compound, space group, method, result
Hf2MnRu3, "R-3m, #166", PET-OMat-S (machine-learned potential), "unit cell volume (hexagonal axes, Z = 3) 287.8 Å³; volume per atom 15.99 Å³"
cubic cesium tin trichloride, "Pm-3m, #221", DFT-r2SCAN, unit cell volume (5 atoms) 172.6 Å³
Ta2PdSi2, Immm, HISS, unit cell volume 148.1 Å³; number of atoms in the cell 10
Hf2GaAl, P4/mmm, DFT-r2SCAN, cell volume (4 atoms) 73.20 Å³